{"compound": "MgCd2PClI2", "space_group": "Pm", "method": "GGA-PBEsol", "static dielectric constant": 8.3}